First-principles data

Q: What does DFT (r2SCAN) give for LaY3Ga4 (P4/mmm)?
A: The modulus of the gallium nuclear quadrupole coupling e²Qq/h is 1.78 MHz and the highest pure quadrupole resonance frequency of gallium is 0.951 MHz.

Q: What does r²SCAN+rVV10 give for C11H8BrNO3 (P-1)?
A: The hole eff. mass (20° from c) is 27 m_e.